Simulation summary

crystal  space group  theory  electrons per atom (filled shells, N 2p)  band centre from the valence band top (filled shells, N 2p) [eV]
C12H16N2O4  P21/c  r2SCAN+rVV10  3.8  -4.92